First-principles data

BaC4O4 in I-4m2 was studied in DD-r2SCANH with spin-orbit coupling, where its minimum direct energy gap less the fundamental gap with the dielectric-dependent hybrid DD-r²SCANH equals 0.00 eV.